Calculated properties

orthorhombic CrSbO4 (chromium antimonate) in Cmmm, no. 65
functional: G₀W₀@HSE06
minimum spin-conserving direct band gap (HSE06+G0W0): 3.80 eV
energy separation between spin-up and spin-down conduction band minima from one-shot GW on HSE06: 0.00 eV
QP energy gap Eg from HSE06-based G0W0: 3.66 eV
VBM exchange splitting ΔEex (G₀W₀/HSE06): 0.00 eV

perovskite rubidium cobalt fluoride
functional: G₀W₀@HSE06
minimum spin-conserving direct band gap (HSE06+G0W0): 7.87 eV
energy separation between spin-up and spin-down conduction band minima from one-shot GW on HSE06: 0.00 eV
QP energy gap Eg from HSE06-based G0W0: 7.83 eV
VBM exchange splitting ΔEex (G₀W₀/HSE06): 0.00 eV